Calculated properties

Zr3Pt (P63/mmc) was studied in PBEsol, where its unit-cell volume (8 atoms) equals 156.6 Å³. Within PBEsol, Mg31Ru32TlP32 (Cm) is found to have a unit cell volume of 2788 Å³ and a number of atoms in the cell of 192.